DFT results

Task: estimate the r²SCAN result for ErSi2 (P6/mmm).
Answer: interband ε2 (3 eV) 11 and interband ε2 (5 eV) 10

Task: estimate the r²SCAN result for SrZn₁₁Al (C2/m).
Answer: interband ε2 (3 eV) 12 and interband ε2 (5 eV) 3.3